Formula, Space group, Functional, Remark, Result
ZnB2CSi, Pmn21, PBEsol, -, cell volume (Z = 2) 124.0 Å³
Ge3P4, Fd-3m, PBE, -, unit cell volume 1111 Å³; number of atoms in the cell 56
Cd4HgSeTe4, I4mm, PET-OMAD-S (machine-learned potential), -, unit cell volume (20 atoms) 523.3 Å³
Ti2FePt9, P4/mmm, PBEsol, not the ground state, volume of the conventional unit cell 176.0 Å³; number of atoms in the cell 12
YSc2Ni3, P4/mmm, LDA, -, cell volume V (Z = 1) 92.25 Å³
CuScSe2, I-42d, PET-OMat-S (machine-learned potential), -, cell volume V (Z = 4) 394.4 Å³; volume per atom 24.65 Å³
Cr3N2, R-3m, HSE06, -, unit-cell volume (hexagonal axes) 127.5 Å³; number of atoms in the cell 15; volume per atom 8.498 Å³
AgCd2GaSe4, I-42m, optB88-vdW, -, cell volume V (Z = 2) 449.2 Å³
ordered GaAl0.5In0.5S3, R3, revPBE+D3(BJ), -, "unit cell volume (hexagonal axes, 30 atoms) 553.9 Å³"
Fe9Ti7O24, P1, r2SCAN+U, -, unit cell volume (Z = 1) 421.6 Å³
Cs2NdP5O15, Cc, r2SCAN, -, unit cell volume (Z = 4) 1390 Å³
Ra2ZnSeO6, Fm-3m, PET-MAD-S 1.6 (machine-learned potential), -, cell volume V 523.4 Å³; number of formula units Z 4
FeSbTe, P21/c, HSE06, -, volume of the unit cell 238.5 Å³; number of formula units Z 4; volume per atom 19.88 Å³
PdAuO2, C2/m, r2SCAN, -, unit-cell volume 221.9 Å³; number of atoms in the cell 16; volume per atom 13.87 Å³
FeCo5, P4/mmm, r2SCAN, -, unit-cell volume (Z = 1) 65.87 Å³
Cs4HFI2, Cmmm, PBE, -, unit cell volume (Z = 2) 702.5 Å³